Computed values

formula & space group & method & cell volume [Å³] & number of formula units Z \\
\hline
Cl1 Hg1 I3 Pb2 & Cm, No. 8 & PBEsol & 621.8 & 2 \\